First-principles data

Task: estimate the DFT-r2SCAN result for CrTeO3F (space group P21/c) (remark: another spin order may be lower).
Answer: net magnetic moment 3.0 μB per formula unit

Task: estimate the r²SCAN+rVV10 result for BaCuF₄ (space group Cmc2₁).
Answer: total magnetic moment 0.00 μB per formula unit

Q: What does DFT-r2SCAN give for MgNb12InSi4C6 (space group P-6)?
A: The total magnetic moment per formula unit is 0.00 μB.

Task: estimate the optB88-vdW result for delta-MoN (space group P63mc).
Answer: total spin moment per formula unit 0.00 μB

Q: What does r²SCAN+rVV10 give for Cs₂KYBr₆ (space group P2₁/c)?
A: The total magnetic moment is 0.00 μB/formula unit.

Task: estimate the v2-sregTM result for MnCo₄Ga₃ (space group R3̄m) (remark: other calculations of this phase find no net moment).
Answer: total spin moment per formula unit 5.24 μB

Task: estimate the r²SCAN+rVV10 result for CuRe₂O₈ (space group P1̄).
Answer: M_tot per f.u. 1.00 Bohr magnetons

Q: What does DFT-r2SCAN give for Sr₂NiTeO₆ (space group I4/m)?
A: The total spin moment is 0.00 μB/formula unit.